We ran LAK on Ba2Sn3PbO6 [P1] (remark: doubtful: it includes the strain energy of another functional's geometry) and found that its energy relative to the composition-weighted average of BaSn2O3 and BaPb2O3 in their C2/c forms is -6.519 meV atom⁻¹.